First-principles data

Rh6Ga5Ge (space group Cmmm) by r2SCAN -> average QTAIM charge of Rh -0.62 e, average QTAIM charge of Ga 0.65 e, average QTAIM charge of Ge 0.44 e
Mn2Si (space group Pnma) by r2SCAN -> bulk modulus K 144 GPa
Rb3Ca2HgF9 (space group P-3m1) by r2SCAN -> distance between the nearest calcium and fluorine atoms 2.21 angstrom, distance between the nearest mercury and fluorine atoms 2.28 angstrom, distance between the nearest rubidium and fluorine atoms 3.12 angstrom
MgPtAu (space group Cmcm) by r2SCAN -> main component Vzz of the EFG tensor at Mg 0.22 ×10²¹ V/m², η of the EFG at Mg 0.71, Mg quadrupolar coupling magnitude 1.07 MHz, highest zero-field quadrupole resonance frequency of the Mg nuclei 0.296 MHz
CdHgS2 (space group P3m1), -1.2% biaxial strain in the (0001) plane by PET-OMat-S (machine-learned potential) -> cell volume per atom 26.2 A^3/atom
C14H12N2O3S (space group P-1) by r2SCAN+rVV10 shifted to the HSE06 gap -> static refractive index n(0) 1.82, ε_inf 3.32, index of refraction at 589 nm 1.88, birefringence Δn at long wavelengths 0.194, birefringence at 589 nm 0.215, Abbe no. 18
Sr2MnAs2 (space group Cmc21) by r2SCAN+rVV10 -> energy above the convex hull 30 meV per atom, cohesion energy 3.85 eV per atom, ρ 4.59 g/cm3
AsF3 (space group P63), at 4 GPa by HSE06+BSE -> Eb^exc of the direct-exciton ground state 1.546 eV, lowest bright exciton energy 5.697 eV, refractive index at 589 nm including excitonic effects 1.734
Ag2SiSe3 (space group Cmc21), electrons by HSE06 with spin–orbit coupling -> S at carrier concentration 1e+18 cm⁻³ and T = 600 K -361 μV K⁻¹, S at carrier concentration 1e+19 cm⁻³ and T = 600 K -177 μV K⁻¹, S at carrier concentration 1e+20 cm⁻³ and T = 600 K -56 μV K⁻¹
CaFeV(P2O7)2 (space group P1) by r2SCAN+U -> average QTAIM charge of Ca 1.68 e, average QTAIM charge of Fe 2.08 e, average QTAIM charge of V 2.08 e, average QTAIM charge of P 3.88 e, average QTAIM charge of O -1.53 e
SrPd3O4 (space group Pm-3n) by r2SCAN -> dν/dP of the highest-wavenumber mode 6.0 cm-1/GPa, Grueneisen coefficient of the highest-lying vibrational mode 1.95, minimum mode Grüneisen parameter γ_min (ω ≥ 50 cm-1) 0.5, volumetric elastic modulus 173 GPa
CaCuP2O7 (space group P21/c) by r2SCAN and HSE06 -> wavenumber of the highest-lying longitudinal polar phonon 1217 cm^-1
Pt2BiN3 (space group P21) by PET-MAD-S 1.6 (machine-learned potential) -> min. optical phonon freq. at Γ (imag. as negative) 46.02 cm^-1
Y3O4Br (space group Cmcm), temperature: 300 by r2SCAN -> κL along c at 300 K (r2SCAN-BTE) 5.18 W/(m K)
MgRuNi2C (space group P4/mmm) by PBEsol -> bulk modulus K 211 GPa
Sc8Sb2TeSeI8 (space group P2/m) by r2SCAN -> bulk modulus K 19 GPa